DFT results

crystal & symmetry & method & largest atom-resolved magnetic moment [Bohr magnetons] & saturation magnetic polarisation Js [T] & magnitude of the spin polarization at the Fermi level [%] & energy of the lowest non-ferromagnetic order relative to the ferromagnetic state [meV per magnetic atom] \\
\hline
double perovskite Ca₂FeWO₆ & P2₁/c, no. 14 & r²SCAN & 3.50 & 0.40 & 100 & 5 \\